Computed values

Task: estimate the r²SCAN+rVV10 with HSE06 band edges result for substitutional Tl on the Pb site (TlPb) in Ti3Pb2O8 (C2/m) (at the chemical potential limit most favorable to the defect).
Answer: formation energy with Fermi level at valence band top (charge +1) -0.29 eV and formation energy with Fermi level at valence band top (charge -1) 1.32 eV

Q: What does r2SCAN meta-GGA give for GaTi3 (Pmmn)?
A: The shear modulus is 71.6 GPa, the Young's modulus is 179 GPa, the Poisson ratio is 0.25, the density is 5.45 g/cm³, the hydrostatic bulk modulus is 121 GPa and the universal anisotropy index is 0.20.

Q: What does r2SCAN meta-GGA give for IrSc3O (R-3c)?
A: The colour CIELAB (L*) is 67, the colour CIELAB (a*) is -1, the colour CIELAB (b*) is -5 and the colour CIELAB (C*) is 5.

Q: What does r²SCAN+rVV10 with HSE06 band edges give for a missing As atom (VAs) in Sn8Ba13Si6As22 (I-42m) (8i site at (0.17, 0.17, 0.97), under the growth conditions most favorable for the defect)?
A: The formation energy with Fermi level in mid gap is 1.11 eV.

Q: What does HSE06 hybrid DFT give for C4H12ClP (P63mc)?
A: The theoretical least direct gap is 6.25 eV and the theoretical band gap with spin-orbit coupling is 6.19 eV.

Task: estimate the HSE06+SOC result for p-type conduction in In5S5Br (Pmn21).
Answer: Seebeck coefficient at 600 K (doping 1e+18 per cm³) 582 μV/K, Seebeck coefficient at 600 K (doping 1e+19 per cm³) 384 μV/K, Seebeck coefficient at 600 K (doping 1e+20 per cm³) 191 μV/K and Seebeck coefficient at 600 K (doping 1e+21 per cm³) 38 μV/K

Task: estimate the r2SCAN meta-GGA result for Ga4In2Mg (Cmmm).
Answer: formation energy 0.02 eV/atom

Q: What does r²SCAN+rVV10 with HSE06 band edges give for a film of cubic ZnGa2O4(110) on cubic GaSb(110)?
A: The valence offset (film less substrate) is -3.79 eV and the conduction offset (film less substrate) is 0.01 eV.

Q: What does r2SCAN meta-GGA give for SrCaSn2O6 (Pmn21) (remark: signs depend on the cell's orientation)?
A: The electrons' part of the Pockels coefficient (r33) is -0.22 pm/V, the electrons' part of the Pockels coefficient (r51) is 0.02 pm/V, the electrons' part of the Pockels coefficient (r23) is 0.03 pm/V, the electrons' part of the Pockels coefficient (r42) is 0.03 pm/V and the electrons' part of the Pockels coefficient (r13) is 0.02 pm/V.

Task: estimate the r2SCAN meta-GGA result for KAuH2S2 (Pm).
Answer: mean distance from the K site to its 16 nearest neighbours 3.401 Å

Q: What does HSE06 hybrid DFT give for Ba2KO6At (R-3)?
A: The lowest optical phonon at the zone centre (negative if imaginary) is 47.10 cm⁻¹.

Q: What does r²SCAN+SOC give for MoFe4Sr5O15 (C2/m)?
A: The spin magnetisation is 0.31 T.